Calculated properties

PBEsol gives rocksalt hafnium carbide an EPC constant λ of 0.176 and a conduction-electron mean free path at 300 K of 24.06 nm.
r2SCAN, of the electrons alone, at long wavelengths predicts that copper niobium selenide (Cu3NbSe4) (space group I-42m, tetragonal) has a Δn of 0.115 and a real part of the refractive index of 3.924.
r2SCAN+U gives Li2CoO3 (space group C2/m, monoclinic) a net spin moment of 0.2 μB per atom.
HSE06 predicts that KB2PO6 (space group Ama2, orthorhombic) has a calculated band gap of 8.2 eV.